Computed values

Mo2FePt9 in P4/mmm, tetragonal | HSE06 | volume of the conventional unit cell (12 atoms) 181.1 Å³
zinc-blende magnesium selenide in F-43m, cubic | r2SCAN | unit-cell volume (Z = 4) 209.4 Å³
half-Heusler LiMgP in F-43m | r2SCAN | volume of the conventional unit cell (12 atoms) 215.3 Å³
alpha-RbAlF4 in P4/mbm | HSE06 | conventional cell volume 169.0 Å³ | number of atoms in the cell 12
MgVRh2 in P4/mmm | r2SCAN | volume of the unit cell (Z = 1) 56.64 Å³ | volume per atom 14.16 Å³
Na32O15 in Im-3m, cubic | r2SCAN | cell volume 1364 Å³ | number of atoms in the cell 94 | volume per atom 14.51 Å³
Sc4InGeC2 in P-6m2, hexagonal | PBEsol | unit cell volume 137.1 Å³ | number of atoms in the cell 8 | volume per atom 17.14 Å³
TaRhPtZn in I-4m2 | PBEsol | unit cell volume (8 atoms) 117.0 Å³ | volume per atom 14.63 Å³
potassium triiodide in I4/mmm, tetragonal | vdW-DF | unit cell volume (Z = 2) 360.7 Å³
Pb2SnHf3O9 in Cmmm, orthorhombic | PBEsol | cell volume V (Z = 2) 414.5 Å³
Cs2PaI6 in Fm-3m | r²SCAN+rVV10 | volume of the unit cell (Z = 4) 1673 Å³ | volume per atom 46.46 Å³
BaLi2Te2 in I4/mmm, tetragonal | PBEsol | volume of the unit cell (Z = 2) 274.2 Å³
NiAs-type titanium monoarsenide | r2SCAN | unit cell volume (Z = 2) 70.52 Å³
Ga2CO in R-3m | PBEsol | conventional cell volume (hexagonal axes, Z = 3) 122.5 Å³
Mo4Se3Te5 in Cm, monoclinic | rev-vdW-DF2 | cell volume V 567.8 Å³ | number of formula units Z 2 | volume per atom 23.66 Å³
V13Al3 in Pm-3m, cubic | r2SCAN | unit cell volume 226.2 Å³ | number of formula units Z 1 | volume per atom 14.14 Å³